- monoclinic Sr3Ga2Ge4 (strontium gallium germanide) (C2/m, no. 12): r²SCAN mean Bader basin volume (Sr) 20.3 Å³, mean Bader basin volume (Ga) 24.8 Å³, mean Bader basin volume (Ge) 28.9 Å³
- monoclinic Na3La2ScSe6 (sodium lanthanum scandium selenide) (C2/m, no. 12): r2SCAN+rVV10 mean Bader basin volume (Na) 9.7 Å³, mean Bader basin volume (La) 21.7 Å³, mean Bader basin volume (Sc) 11.2 Å³, mean Bader basin volume (Se) 38.6 Å³